First-principles data

DFT-r2SCAN gives Ag1 In2 O6 Sb1 (R3) a conventional cell volume (hexagonal axes) of 391.2 Å³ and a number of atoms in the cell of 30. DFT-PBEsol predicts that cesium sodium yttrium chloride (I4/mmm) has a conventional cell volume of 604.1 Å³, a number of atoms in the cell of 20 and a volume per atom of 30.20 Å³. DFT-r2SCAN predicts that Be4 Hf1 O7 Pb1 (P6_3mc) has a conventional cell volume of 244.7 Å³ and a number of atoms in the cell of 26. DFT-r2SCAN predicts that Al6 As3 Ga1 P4 (R3m) has a conventional cell volume (hexagonal axes, 42 atoms) of 901.1 Å³. PET-OMAD-S (machine-learned potential) gives As1 Bi1 Ca4 (I4mm) a conventional cell volume of 350.2 Å³, a number of formula units Z of 2 and a volume per atom of 29.18 Å³. PBE+D3(BJ) gives CsSb4F13 (I-4) a conventional cell volume (Z = 2) of 620.7 Å³ and a volume per atom of 17.24 Å³. DFT-r2SCAN gives Cu5 Si3 Sr2 (Ibam) a conventional cell volume (Z = 4) of 691.2 Å³. SCAN+rVV10 gives B1 Br1 Mg2 N2 (C2/c) a conventional cell volume (24 atoms) of 363.8 Å³. MACE-MPA-0 (machine-learned potential) gives Ag4 Pd5 Pt1 (P4/mmm) a conventional cell volume of 164.0 Å³ and a number of atoms in the cell of 10. DFT-PBEsol gives C2 Ge1 Si3 (C2) a conventional cell volume (12 atoms) of 160.9 Å³. PET-OMat-S (machine-learned potential) predicts that O6 Sn1 W1 Yb1 (P4mm) has a conventional cell volume of 126.0 Å³ and a number of atoms in the cell of 9. DFT-r2SCAN gives Co1 Cu2 In3 (Cmmm) a conventional cell volume of 214.7 Å³ and a number of formula units Z of 2. DFT-PBE gives Ag1 Ge1 Y1 (P-62m) a conventional cell volume of 188.4 Å³ and a number of atoms in the cell of 9. r²SCAN+D3(BJ) gives simple cubic tin a conventional cell volume of 27.95 Å³ and a number of atoms in the cell of 1. DFT-r2SCAN gives orthorhombic NaTaO3 (Pnma) a conventional cell volume of 234.0 Å³ and a number of formula units Z of 4. DFT-r2SCAN gives Zn2GeSiP4 (I-42m) a conventional cell volume (16 atoms) of 309.6 Å³.